Task: estimate the r2SCAN result for a neutral vacancy on the Ge sublattice (VGe) in ordered Ge0.25Si0.75 (P-4m2, #115) (Ge-rich growth conditions).
Answer: formation energy before relaxation 4.28 eV and change in total magnetic moment 0.0 μB

Task: estimate the r2SCAN result for NiMg2CaSr (P4/mmm, #123).
Answer: ε″ (interband, 0.5 eV) 51, ε″ (interband, 0.75 eV) 23, ε″ (interband, 1 eV) 17, ε″ (interband, 1.25 eV) 13, ε″ (interband, 1.5 eV) 13 and ε″ (interband, 2 eV) 13